{"formula": "GaBiSr2Se5", "sg": "Cmc2_1", "xc": "r²SCAN+rVV10", "vibrational entropy at 50 K [J/(mol K)]": 57.6, "vibrational entropy at 100 K [J/(mol K)]": 152.1, "vibrational entropy at 200 K [J/(mol K)]": 286.2, "vibrational entropy at 298 K [J/(mol K)]": 370.8, "vibrational entropy at 600 K [J/(mol K)]": 524.7, "vibrational entropy at 1000 K [J/(mol K)]": 639.0}
{"formula": "RhLaC2", "sg": "Cc", "xc": "DFT (r2SCAN)", "hull distance [meV atom⁻¹]": 0.0, "E_coh [eV per atom]": 6.60, "N(EF) [per eV per atom]": 0.07, "bare Sommerfeld coefficient [mJ/(mol K²)]": 0.68, "density [g cm⁻³]": 7.27}
{"formula": "Pt4Mg8B", "sg": "Fd-3m", "xc": "DFT (r2SCAN)", "vibrational entropy at 50 K [J/(mol K)]": 47, "vibrational entropy at 100 K [J/(mol K)]": 139, "vibrational entropy at 200 K [J/(mol K)]": 296, "vibrational entropy at 298 K [J/(mol K)]": 408, "vibrational entropy at 600 K [J/(mol K)]": 623, "vibrational entropy at 1000 K [J/(mol K)]": 785}
{"formula": "LiSrAsO4", "sg": "P63", "xc": "a learned potential, harmonic, at constant volume, on a structure that the potential relaxed and DFT didn't", "lattice specific heat Cv at 298 K (harmonic phonons, ML potential) [J/(mol K)]": 128.8}
{"formula": "PtSnNbS6", "sg": "P3m1", "xc": "PBEsol+DMFT", "electronic specific heat coefficient [mJ/(mol K²)]": 7.560}
{"formula": "Cu2LiPS4", "sg": "Pmn2_1", "xc": "a learned potential, harmonic, at constant volume, without any electrons' part, on a structure that the potential relaxed and DFT didn't", "lattice specific heat Cv at 298 K (harmonic phonons, ML potential) [J/(mol K)]": 171.2}
{"formula": "CrB-type NbB", "sg": "Cmcm", "case": "-1.6% biaxial strain in the (001) plane", "expt.": "unstrained NbB (Cmcm): Sommerfeld coefficient 1.55 mJ/(mol K²)", "xc": "PBEsol+DMFT", "electronic specific heat coefficient [mJ/(mol K²)]": 1.212}
{"formula": "Al2CoFe", "case": "(110) film, thickness ≈ 8 Å", "xc": "PBEsol+DMFT", "electronic specific heat coefficient [mJ/(mol K²)]": 29.804}